First-principles data

We ran DFT (LDA) on TaNbVWTe8 (Cm) and found that its magnetic moment is 0.11 μB per atom.

We ran r2SCAN+rVV10 on IrVTe4 (Cm) and found that its C11 is 49.8 GPa, its C12 is 30.9 GPa, its C13 is 22.9 GPa, its C22 is 112 GPa, its C23 is 25.3 GPa and its C33 is 102 GPa.

We ran r2SCAN with HSE06 band edges on a native O interstitial in AgAuO2 (P21/c, No. 14) (in equilibrium with the phases into which the crystal would decompose) (remark: further charges may be stable) and found that its defect formation energy at mid-gap is 1.79 eV.

When spinel ZnCr2S4 is calculated with hybrid DFT (HSE06), the C33 is 144 GPa, the C44 is 55.9 GPa and the C66 is 55.9 GPa.

We ran hybrid DFT (HSE06) on an In vacancy in AgZnInTe3 (Cm, No. 8) (remark: further charges may be stable) and found that its (2−/−) thermodynamic transition level above the valence band edge is 0.38 eV and its (2−/−) thermodynamic transition level below the conduction band edge is 0.64 eV.

We ran DFT (r2SCAN) on C15 HfZn2 and found that its partial DOS of Hf 5d states at EF per eV and Hf atom is 0.84 and its partial DOS of Zn 3d states at EF per eV and Zn atom is 0.015.

When SrGa2As2O7 (R32, No. 155) is calculated with DFT (r2SCAN) (remark: signs depend on the cell's orientation), the r11^el is -0.87 pm/V and the r41^el is 0.00 pm/V.

We ran r2SCAN+rVV10 on InI2F (Immm, No. 71) and found that its computed VBM–CBM gap is 1.63 eV.

When Ti2NiZn2 (P4/nmm, No. 129) is calculated with DFT (r2SCAN), the G-modulus is 59.7 GPa, the Young's modulus (Y) is 155 GPa, the Poisson's ratio ν is 0.30, the calculated density is 6.67 g/cm3, the bulk modulus (K) is 128 GPa and the universal anisotropy is 1.4.

We ran DFT (r2SCAN) on Hf6ZnBi2 (P-62m) and found that its D(EF) is 0.40 per eV per atom.

We ran MACE-MPA-0 (machine-learned potential) on Sc4Au3Cu (P4/mmm) and found that its lowest ω_opt(Γ) (< 0 if imaginary) is 43.93 cm-1.

We ran r2SCAN shifted to the HSE06 gap on SrLaON (R3m, No. 160) and found that its computed excess of the optical onset over the energy gap is 0.03 eV, its direct absorption onset at α = 10 μm⁻¹ is 3.28 eV, its α_direct at λ = 589 nm is 0.00 per μm and its ideal solar cell efficiency for a 0.5 μm thick absorber with direct absorption only is 8.5 %.